First-principles data

Nb2O8ScY (I-4) was studied in revPBE0 (remark: doubtful: it includes the strain energy of another functional's geometry), where its ΔE_mix vs. I41/a YNbO4 and I41/a ScNbO4 equals 14.33 meV per atom.